DFT results

Crystal  Space group  System  Theory  Result
CsNa2Ag3P2  No. 166  temperature: 300  Boltzmann equation in r2SCAN  mean lattice thermal conductivity in r2SCAN at 300 K 0.62 W/(m K)
gamma-lithium metaborate  -  temperature: 300  Boltzmann equation in r2SCAN  mean lattice thermal conductivity in r2SCAN at 300 K 35.22 W/(m K); lattice thermal conductivity in its worst direction at 300 K by the Boltzmann equation in r2SCAN 33.95 W/(m K); mean width of the phonons, as a share of their frequency, in r2SCAN at 300 K 0.8 %; share of the lattice thermal conductivity that is tunnelling between modes at 300 K by the Boltzmann equation in r2SCAN 1 %
ZnO2 (zinc peroxide)  No. 205  -  Boltzmann equation in r2SCAN  mean lattice thermal conductivity in r2SCAN at 300 K 12.86 W/(m K)